Computed values

Compound & Space group & Case & Method & Result & measured \\
\hline
SrLaAlS$_4$ & No. 11 & holes & r2SCAN + SOC & peak relaxation-time-normalized power factor at 300 K 11 ×10¹⁰ W/(m K² s); peak relaxation-time-normalized power factor at 600 K 21 ×10¹⁰ W/(m K² s); peak relaxation-time-normalized power factor at 900 K 29 ×10¹⁰ W/(m K² s) & - \\
Cr$_4$PdAlS$_8$ & No. 216 & parallel (FM) spin order & DFT (PBEsol) & largest atomic spin magnetic moment 2.736 μ_B; DOS within ~0.4 eV of E$_F$ 0.450 states/eV per atom; spin polarization around the Fermi energy 65.70 % & - \\
Ti2NiSi2 & C2/m & - & r2SCAN+DMFT at 600 K with a fixed double counting & magnetic-ion contribution to the states at the poorer edge of the DMFT gap (0 if there is no gap or a wide band sets it) 0.00 % & - \\
Ca$_2$Cu$_3$Si & No. 8 & - & r2SCAN meta-GGA & electric field gradient V$_{zz}$ at Si 1.52 ×10²¹ V/m²; Si quadrupolar asymmetry parameter η$_Q$ 0.05 & - \\
AlB$_2$P$_3$(1 0 1) & No. 9 & - & r2SCAN meta-GGA & γ$_{surf}$ 1.2 J m⁻² & - \\
Sc$_2$Se$_3$ & No. 62 & - & DD-r2SCANH with spin-orbit coupling & theoretical band-gap energy 1.7 eV & Sc2Se3 (Fddd): band gap = 2.13 eV \\
wurtzite CdS & No. 186 & - & PET-MAD (a learned potential that was trained on r2SCAN), at its own relaxed structure and not DFT's & formation energy -0.8 eV/atom & formation enthalpy = -161.9 kJ/mol (single crystal, 298 K) \\
Ba$_3$Zr$_2$O$_6$ & No. 139 & - & r2SCAN meta-GGA & L* 41; CIELAB a* (+ red, − green) -5; b* (CIELAB color) -2; C* (CIELAB color) 6 & - \\
SrAgAsO$_4$ & No. 74 & - & r2SCAN meta-GGA & first-neighbor distance r(As–O) 1.67 Å; first-neighbor distance r(Ag–O) 2.11 Å; first-neighbor distance r(Sr–O) 2.55 Å & - \\
TiV$_3$O$_8$ & No. 9 & - & r2SCAN+U & electron DOS mass m$_{de}$ 2.2 mₑ; effective DOS N$_c$ (T = 300 K) 8.2e+19 cm^-3; splitting between the lowest CB and the next like-spin CB 0.00 eV; separation between E$_c$↑ and E$_c$↓ 0.86 eV; effective mass of holes 2.9 mₑ; hole density-of-states effective mass 3.4 mₑ & - \\
NbAs (001) [I4$_1$md]/YSi$_2$ (001) [I4$_1$/amd] & - & - & r2SCAN+rVV10 & shortest nearest-neighbour distance across the interface 2.47 Å & - \\
SiC & No. 65 & (001) plane strained biaxially by +1.6% & rev-vdW-DF2 & strain-induced change in total energy 6.017 meV atom⁻¹; direction-averaged in-plane stress σ$_{ip}$ (positive for tension) 4.096 GPa & - \\